Computed values

Sn$_{3}$O$_{4}$ (space group No. 14), +1% [001] uniaxial strain
functional: r2SCAN+rVV10
lowest optical phonon frequency at Γ (imaginary shown as negative): 77.83 1/cm

Hf$_{3}$S (space group No. 167), cell parameters taken from Ti$_{3}$S
functional: DFT-HSE06
lowest optical phonon frequency at Γ (imaginary shown as negative): 38.93 1/cm